Q: What does DFT (r2SCAN) give for Cm6ReO12 in R-3?
A: The Cm spin moment magnitude (with SOC) is 6.10 Bohr magnetons and the absolute local spin moment on Re including SOC is 0.38 Bohr magnetons.

Q: What does DFT (r2SCAN) give for WFePt6 in C2/m?
A: The plasma energy ħω_p is 3.87 eV, the root-mean-square Fermi velocity is 3.81 ×10⁵ m/s, the ρ0λ product is 13.7 ×10⁻¹⁶ Ω m², the minimum unscreened plasma frequency is 3.51 eV, the largest principal plasma frequency is 4.48 eV and the product of resistivity and electron mean free path along the most favourable axis is 11.3 ×10⁻¹⁶ Ω m².

Task: estimate the HSE06 + SOC result for Mg9Si5 in P63/m.
Answer: intrinsic Seebeck coefficient at 600 K -56 μV/K

Task: estimate the DFT (r2SCAN) result for Li3CuF7 in Cm.
Answer: me* (DOS) 3.3 m₀, effective density of states for electrons at T = 300 K 1.5e+20 cm⁻³, E(next same-spin CB) − E(lowest CB) 0.81 eV, effective hole mass 5.0 m₀, valence-band density-of-states effective mass 6.5 m₀ and Nv at 300 K 4.2e+20 cm⁻³

Task: estimate the DFT (r2SCAN) result for CaMgPtGa in Amm2.
Answer: first-neighbor distance r(Pt–Ga) 2.64 Å, first-neighbor distance r(Mg–Pt) 2.68 Å and first-neighbor distance r(Ca–Pt) 2.83 Å

Task: estimate the hybrid DFT (HSE06) result for P on Si's site next to a vacancy of Hf in HfSiO4 in I41/amd (remark: P_Si–v_Hf(-5) may not be converged; P_Si–v_Hf can rearrange into a lower defect; shallow levels aren't counted).
Answer: minimum stable defect charge q -5 e

Task: estimate the r²SCAN+U result for Ca2BiMnO6 in Cmc21 (calculated at 600 K).
Answer: 50% thermal conductivity accumulation frequency at 100 nm grain size 49 cm-1 and 90% thermal conductivity accumulation frequency at 100 nm grain size 447 cm-1

Q: What does DFT (r2SCAN) give for V2O2(CN2) in P-3m1?
A: The me* (DOS) is 1.8 m₀, the effective density of states for electrons at T = 300 K is 6.1e+19 cm⁻³, the E(next same-spin CB) − E(lowest CB) is 0.57 eV, the ΔE from CBM to opposite-spin CBM is 0.86 eV, the effective hole mass is 2.2 m₀ and the valence-band density-of-states effective mass is 5.2 m₀.

Q: What does DFT (r2SCAN) give for ZrNbP in Pnma?
A: The root mean square Fermi velocity is 3.90 10⁵ m/s, the ωp,a is 3.37 eV, the Drude plasma frequency for E ∥ b is 2.90 eV and the plasma frequency ωp along c is 3.38 eV.

Q: What does DFT (r2SCAN) give for Hf2MoFe3 in R-3m?
A: The electronic DOS at the Fermi energy is 0.67 per eV per atom.

Task: estimate the DFT (r2SCAN) result for RhPtCuIn in F-43m.
Answer: modulus of elasticity in shear 57.0 GPa, Young's modulus of elasticity 155 GPa, ν 0.36, calculated density 13.2 g/cm3, bulk modulus B 189 GPa and universal anisotropy index A^U 2.2

Q: What does HSE06+D3(BJ) give for InSbSeTe2 in R3m?
A: The theoretical min. direct gap is 0.598 eV and the median photon energy of the optical transitions is 2.665 eV.

Task: estimate the r²SCAN + SOC result for CuPtPS2 in Cmc21 (remark: The undoped crystal's own electrons and holes change the coefficient by 10 μV/K or more up to 10¹⁹ per cm³ at 300 K, up to 10¹⁹ at 600 K and up to 10²⁰ at 900 K, and the second set's often at heavier doping and lower temperature too. Those values, of which some even have their sign reversed, hang on the gap, and on giving electrons and holes the same relaxation time. r2SCAN usually makes a gap too narrow. HSE06 gives these bands a gap of 0.71 eV).
Answer: electrical conductivity per relaxation time σ/τ of the undoped material at 300 K 0.14 ×10¹⁸ per Ω m s, electrical conductivity per relaxation time σ/τ of the undoped material at 600 K 1.4 ×10¹⁸ per Ω m s and electrical conductivity per relaxation time σ/τ of the undoped material at 900 K 3.9 ×10¹⁸ per Ω m s

Q: What does r²SCAN+U give for PbNi2F6 in P-31m?
A: The per-atom electron population of the occupied F(2p) states is 5.7 and the mean energy of the filled fluorine 2p states measured from the valence band edge is -3.43 eV.

Q: What does r²SCAN+rVV10 with HSE06 band edges give for an AgI(110) (F-43m)/CdTe(110) (F-43m) junction?
A: The VBO (AgI relative to CdTe) is -0.337 eV and the CBO (AgI relative to CdTe) is 0.647 eV.

Q: What does DFT-PBEsol give for CuSbS in Pmn21?
A: The elastic Debye temperature θD is 246.2 K.

Task: estimate the r²SCAN+rVV10 result for Ba3Al2P4 in C2/c.
Answer: mean atoms-in-molecules (AIM) basin volume for Ba 28.2 Å^3, mean atoms-in-molecules (AIM) basin volume for Al 6.8 Å^3 and mean atoms-in-molecules (AIM) basin volume for P 37.6 Å^3

Task: estimate the DFT (r2SCAN) result for Ag5BrCl5 in C2/m.
Answer: spectral position of the reflectivity minimum 670 nm and reflectance at the dip 4 %

Q: What does r²SCAN+rVV10 give for Bi2Te3 on PbBi2Te4?
A: The binding energy between the layers is 14.0 meV Å⁻², the interlayer distance d is 3.57 Å and the interface dipole Δ is 0.0146 eV.

Task: estimate the DFT (r2SCAN) result for NiGeO3 in Cmcm.
Answer: V/N 9.4 Å³ per atom

Task: estimate the DFT (r2SCAN) result for BaNi5Ge3 in Cmcm.
Answer: per-atom electron population of the occupied Ba(5p) states 5.9, normalized first moment of the occupied Ba 5p projected density of states about EF -13.20 eV, per-atom electron population of the occupied Ni(3d) states 8.9, normalized first moment of the occupied Ni 3d projected density of states about EF -1.94 eV, per-atom electron population of the occupied Ge(4s) states 1.5 and normalized first moment of the occupied Ge 4s projected density of states about EF -9.15 eV

Task: estimate the DFT (r2SCAN) result for ScNiIrSi2 in I-4m2.
Answer: plasma energy ħω_p 3.51 eV, root-mean-square Fermi velocity 3.99 ×10⁵ m/s, ρ0λ product 18.4 ×10⁻¹⁶ Ω m², minimum unscreened plasma frequency 3.00 eV, largest principal plasma frequency 4.36 eV and product of resistivity and electron mean free path along the most favourable axis 13.4 ×10⁻¹⁶ Ω m²

Q: What does SevenNet-0 (machine-learned potential) give for Ba2AgAuSb2 in Pc (+0.5% [100] uniaxial strain) (remark: without LO-TO splitting)?
A: The highest-frequency Γ mode without LO–TO splitting is 133 cm-1.

Task: estimate the hybrid DFT (HSE06) result for SrLa3Rh4O12 in Pm.
Answer: max. abs. magnetic moment per Rh atom (within atomic spheres) 0.23 Bohr magnetons and max. abs. magnetic moment per O atom (within atomic spheres) 0.14 Bohr magnetons

Task: estimate the r²SCAN+U+rVV10 result for rhombohedral CrI3 (calculated at 600 K).
Answer: cutoff frequency for 50% of the phonon heat transport 33 cm-1 and cutoff frequency for 90% of the phonon heat transport 84 cm-1

Q: What does DFT (r2SCAN) give for MgPtGe2 in Cmcm?
A: The first-neighbor distance r(Pt–Ge) is 2.61 Å and the first-neighbor distance r(Mg–Pt) is 2.68 Å.

Task: estimate the DFT-PBEsol result for CaPtSe6 in P-1 (in the BaPtSe6 lattice).
Answer: frequency of the lowest Γ-point optical mode (negative values denote imaginary frequencies) -44.51 cm-1

Q: What does Boltzmann equation in PET-MAD, on a structure that the potential relaxed and DFT didn't give for B-Ta2O5 (temperature: 300)?
A: The relative coherence contribution to the lattice thermal conductivity at 300 K (BTE, machine-learned potential) is 5.00 %, the relative weight of the four-phonon channel in the scattering of phonons that carry heat, from MLIP-based Boltzmann transport at 300 K is 6.0 %, the Λ50 at 300 K (phonon BTE, MLIP) is 22.5 nm, the 300 K lattice thermal conductivity (LTC) along a from the Peierls–Boltzmann equation using a machine-learned potential is 5.44 W/mK, the lattice contribution to the thermal conductivity along b at 300 K (Boltzmann transport, ML interatomic potential) is 7.09 W/mK and the κL along c at 300 K (MLIP-BTE) is 9.63 W/mK.
In the lab, Ta2O5 (phase not stated) shows a thermal conductivity of 0.2 W/(m K) (thin film coating, photothermal displacement).

Task: estimate the DFT (r2SCAN) result for Ba5PdAu4 in P4/mmm.
Answer: PDOS(EF) of barium 5d orbitals per eV per atom of Ba 0.96, PDOS(EF) of palladium 4d orbitals per eV per atom of Pd 0.11 and PDOS(EF) of gold 5d orbitals per eV per atom of Au 0.051

Q: What does r²SCAN+rVV10 give for Cs6SnCl8 in R-3?
A: The me* in the ab plane is 2.3 m₀ and the electron mass parallel to the c-axis is 8.7 m₀.

Q: What does hybrid DFT (HSE06) give for a pair made of a La substitutional on Hf and an Y substitutional on Hf in HfZrO4 in Pc (long-range-ordered alloy) (remark: the host may rearrange around La_Hf–Y_Hf(+1); the host may rearrange around La_Hf(+1))?
A: The binding energy Eb (energy released on pairing) for La(Hf)^+ + Y(Hf)^0 -> (La(Hf)-Y(Hf))^+ is 0.83 eV.

Q: What does DFT (LDA) give for Zn2SnSiO6 in R3 (remark: doubtful: it includes the strain energy of another functional's geometry)?
A: The E_f is -2.19 eV per atom.